Computed values

When a neutral missing Al atom (site 3 of 4) in trigonal In₂Al₄N₃P₃ (P3m1, trigonal) (supercell size: 48 atoms) is calculated with r2SCAN, the largest shift of a host atom is 0.693 Å.
We ran HSE06 on a neutral Te interstitial in SrRuTeO6 (P312) (27-atom cell) and found that its largest shift of a host atom is 0.437 Å.